DFT results

Compound  Symmetry  Method  Result
Co2Se4V  Cm  DFT (r2SCAN)  E_f -0.52 eV atom⁻¹
BiHInRb  P3m1  MACE-MPA-0 (machine-learned potential)  bulk modulus 20 GPa